SrCuAu11 (C2/m) by r2SCAN meta-GGA => number of electrons in occupied 3d states per Cu atom 9.8, E_F-referenced center of mass of the occupied Cu 3d partial DOS -2.46 eV, number of electrons in occupied 5d states per Au atom 9.8, E_F-referenced center of mass of the occupied Au 5d partial DOS -4.30 eV
C2NbZr (#164) by PBEsol with the coupling to phonons => Sommerfeld coefficient 3.79 mJ/(mol K²)
Ga3Ge2La3Mn (#189) by r2SCAN meta-GGA => maximum spin moment within an atomic sphere 3.76 μB
C16H20BrN (#4) by r2SCAN+rVV10 shifted to the HSE06 gap => refractive index at 589 nm at 20° to the c axis 1.60, index of refraction for b-polarized light (589 nm) 1.79, refractive index n at 19° from [100] (λ = 589 nm) 1.92